| compound | space group | method | result |
|---|---|---|---|
| UPd2Pb | Fm-3m | DFT (PBE) | cell volume 334.2 Å³; number of formula units Z 4 |
| HfGeSi2O8 | P21 | r2SCAN meta-GGA | volume of the conventional unit cell (Z = 2) 423.8 Å³; volume per atom 17.66 Å³ |
| GdCuAl | P$\bar{6}$2m, hexagonal | r2SCAN meta-GGA | unit cell volume 173.6 Å³; number of atoms in the cell 9; volume per atom 19.29 Å³ |
| La$_{2}$Ni$_{8}$P | Amm2, orthorhombic | r2SCAN meta-GGA | volume of the conventional unit cell 317.7 Å³; number of atoms in the cell 22 |
| primitive-mixed CuAu Cu$_{2}$ZnSnS$_{4}$ | - | rVV10 | unit-cell volume 165.8 Å³; number of formula units Z 1; volume per atom 20.73 Å³ |
| NbSi$_{5}$C$_{5}$Sn | Pm, monoclinic | DFT (PBEsol) | unit-cell volume (Z = 1) 162.7 Å³ |
| Ni2CuSb | Fm-3m | r2SCAN meta-GGA | unit-cell volume 208.0 Å³; number of formula units Z 4 |
| LaGeBi | Cmcm | DFT-LDA | unit cell volume (12 atoms) 322.3 Å³; volume per atom 26.86 Å³ |
| PdCu$_{2}$Au$_{2}$ | C2/m, monoclinic | PET-OMAD-S (machine-learned potential) | unit cell volume (Z = 2) 143.2 Å³ |
| CsKMg$_{2}$Sb$_{2}$ | P4mm, tetragonal | BEEF-vdW | unit-cell volume (6 atoms) 217.3 Å³ |
| ZnCd$_{2}$Se$_{3}$ | Cc, monoclinic | DFT-LDA | unit cell volume 606.7 Å³; number of atoms in the cell 24 |
| CsCoO$_{2}$ | P$\bar{1}$, triclinic | r²SCAN+U | unit-cell volume (Z = 4) 304.2 Å³ |
| Cd2STe | R3m | AM05 | unit cell volume (hexagonal axes, 12 atoms) 350.3 Å³ |
| RbAlBr6 | P1 | vdW-DF3-opt1 | unit cell volume (8 atoms) 283.9 Å³ |
| Sr2Bi | I4/mmm | r²SCAN+rVV10 | volume of the unit cell 464.8 Å³; number of atoms in the cell 12; volume per atom 38.73 Å³ |
| Ca$_{2}$Mg$_{3}$La | P4/mmm, tetragonal | DFT (PBEsol) | volume of the conventional unit cell 180.9 Å³; number of atoms in the cell 6 |
| L10 VPt | - | HSE12s+SOC | conventional cell volume 27.47 Å³; number of formula units Z 1 |
| Ga$_{2}$TeSe | P6$_{3}$mc, hexagonal | rev-vdW-DF2 | volume of the conventional unit cell 223.2 Å³; number of formula units Z 2; volume per atom 27.89 Å³ |
| Ti2TaSn | Fm-3m | r2SCAN meta-GGA | unit-cell volume 285.1 Å³; number of atoms in the cell 16 |
| Hf$_{2}$Bi | I4/mmm, tetragonal | rev-vdW-DF2 | volume of the unit cell 281.4 Å³; number of formula units Z 4 |
| Mg2Hg3S4Se | Imm2 | DFT (PBEsol) | unit cell volume 497.5 Å³; number of atoms in the cell 20 |
| BaCa$_{2}$P$_{2}$ | P$\bar{3}$m1, trigonal | mBEEF | volume of the unit cell (Z = 1) 157.0 Å³ |
| PbVO$_{3}$ | P4mm, tetragonal | r²SCAN+U | unit cell volume (5 atoms) 68.50 Å³ |
| La$_{3}$AgSn$_{2}$ | Pnma, orthorhombic | r2SCAN meta-GGA | cell volume (Z = 4) 756.5 Å³; volume per atom 31.52 Å³ |